rhombohedral BaNi2Ga (space group R-3m, rhombohedral); DFT-r2SCAN; resistivity ρ_a at T = 300 K: 17 μΩ·cm; electrical resistivity along the c axis at 300 K: 95 μΩ·cm